Calculated properties

Compound, Symmetry, System, Functional, Remark, Result
AlGaZnS4, No. 82, -, r²SCAN, -, "wavenumber of the lowest-lying optical phonon at the Brillouin zone centre (negative if imaginary) 110.9 1/cm; κl,avg (300 K) 13.44 W/m-K; κL perpendicular to c at room temperature 12.13 W/m-K; c-axis component of the lattice thermal conductivity tensor at room temperature 16.04 W/m-K; orientation-averaged phonon thermal conductivity at room temperature for isotopically pure material 13.82 W/m-K"
Hg4ZnSSeTe3, No. 8, fixed CdHg4SSeTe3 cell, GGA-PBEsol, -, wavenumber of the lowest-lying optical phonon at the Brillouin zone centre (negative if imaginary) 21.66 1/cm
KLiAg2I4, I222, -, r²SCAN+rVV10, -, average Bader charge of K 0.84 e; average Bader charge of Li 0.89 e; average Bader charge of Ag 0.32 e; average Bader charge of I -0.59 e
Ga2Mg2SrN4, No. 8, -, r²SCAN, -, dimensionless Fröhlich coupling strength for electrons 0.935; Eb (electron polaron) 53 meV; electron polaron mass 0.26 m0
RhWTaTi, No. 216, -, DFT-LDA, -, computed Eg 0.00 eV
Hf7SiO16, No. 2, -, r²SCAN, -, average Bader charge of Hf 2.72 e; average Bader charge of Si 3.29 e; average Bader charge of O -1.40 e
In5PAs4, No. 139, -, optPBE-vdW, -, N(E) within ~0.2 eV of EF 0.553 states/eV per atom
β-AlGaO3, -, self-localized electron, r²SCAN, no self-trapped carrier was found, trapping energy E_trap 0.00 eV
BiTa3P6O24, No. 146, -, r²SCAN, -, largest linear electro-optic coefficient 0.79 pm/V; max. electro-optic FOM (n³r) 4.30 pm/V; maximum electro-optic figure of merit n³r/ε (ε along the field) 0.44 pm/V
HoDy2Rb3S6, No. 12, -, r²SCAN+rVV10 shifted to the HSE06 gap, -, index of refraction at 589 nm for light polarized perpendicular to the ab-plane 2.18; refractive index along the b axis at 589 nm 2.28; real part of the refractive index for E ∥ a at 589 nm 2.28
half-Heusler NaZnSb, F-43m, -, r²SCAN, -, E_form -0.37 eV per atom
GeNTe, No. 8, -, r²SCAN+rVV10, -, Pugh's ratio B/G 1.60; vl 2.47 km s⁻¹; speed of sound (transverse waves) 1.44 km s⁻¹; Debye sound velocity vD 1.60 km s⁻¹; T_Debye 154 K; minimum lattice thermal conductivity 0.31 W/m-K
Hg4S2SeTe, No. 160, -, r²SCAN, -, wavenumber of the lowest-lying optical phonon at the Brillouin zone centre (negative if imaginary) 14.60 1/cm
BiMgInBr6, P-31c, -, r²SCAN + spin-orbit coupling, -, SOC-induced valence-band spin splitting 0.00 meV; coefficient α of the SOC-induced valence-band spin splitting 0.00 eV Å; conduction band spin-splitting energy 0.00 meV; spin-splitting strength α in the conduction band 0.00 eV Å
Ta53Zr47 metallic glass (at.%), -, -, r²SCAN, a learned potential made the glass; some cells are partly ordered; this method failed its lab check, thermal conductivity κ at 600 K 11.2 W/m-K
AlInCu2Se3S, No. 1, -, r²SCAN, signs depend on the cell's orientation, d32 coefficient for second-harmonic generation -28.3 pm/V; d31 coefficient for second-harmonic generation 18.9 pm/V; d14 coefficient for second-harmonic generation 12.4 pm/V; d13 coefficient for second-harmonic generation 12.4 pm/V; d11 coefficient for second-harmonic generation 11.9 pm/V; d12 coefficient for second-harmonic generation 4.03 pm/V
Ga5Zn2Mg5, No. 12, -, r²SCAN, -, density of states at the Fermi energy 0.34 per eV per atom
VGa3O7, No. 160, -, r²SCAN, signs depend on the cell's orientation, d33 coefficient for second-harmonic generation 9.68 pm/V; d22 coefficient for second-harmonic generation -2.26 pm/V; d31 coefficient for second-harmonic generation -0.99 pm/V
MnP4, Cc, at 300 K, r²SCAN, -, cubic anharmonic force as a percentage of the harmonic force at classical thermal displacements 12; percentage of the inverse lifetime of heat-carrying phonons due to four-phonon collisions 2; tunnelling contribution as a percentage of thermal conductivity 0.00
HgSrO2, No. 166, -, r²SCAN, -, density-of-states mass of conduction electrons 0.67 m0; NC (300 K) 1.4e+19 cm⁻³; energy separation between the two lowest conduction bands 3.62 eV; effective mass of holes 1.7 m0; hole density-of-states effective mass 3.4 m0; effective valence band density of states (300 K) 1.6e+20 cm⁻³
CdMgTe2, No. 156, -, r²SCAN+rVV10, -, computed direct band gap 1.65 eV; bandgap calculated with spin–orbit coupling (SOC) 1.27 eV
YPd4Au8, I4/mmm, -, r²SCAN, -, Vzz(Y) 4.60 ×10²¹ V/m²; Y quadrupolar asymmetry parameter ηQ 0.00; Vzz(Pd) -5.45 ×10²¹ V/m²; Pd quadrupolar asymmetry parameter ηQ 0.53; magnitude of the Pd quadrupole coupling constant 86.9 MHz; position of the highest-frequency peak in the palladium NQR spectrum 24.9 MHz
W4Nb, No. 166, -, r²SCAN, -, computed Eg 0.00 eV
In2BiS4, No. 126, -, r²SCAN+rVV10, -, me* 0.54 m0